With r²SCAN+DMFT at 600 K with no U on the anions, paramagnetic, from the conductivity under 0.5 eV, we obtain for TiTaO4 (Pmn21) (double counting: following, bands: r2scan, kelvin: 600, wavelength: 5000) a plasma energy of the conductivity under 0.5 eV by DMFT of 2.70 eV.